DFT results

Formula & Space group & System & Functional & Result \\
\hline
orthorhombic TiAl$_2$ & Cmmm & -3% biaxial strain in the (100) plane & HSE03 & electronic density of states near the Fermi level (within about 0.2 eV) 0.318 states/eV per atom; energy relative to the unstrained structure 23.02 meV/atom; average in-plane stress (tensile positive) -8.331 GPa \\
orthorhombic Sc$_3$Ru$_2$Ge$_3$ & Cmcm & - & r2SCAN & C$_{abs}$/V of a small sphere in water (400–700 nm) 12 μm²/μm³; C$_{abs}$/V of a small sphere in water (700–1350 nm) 5.4 μm²/μm³ \\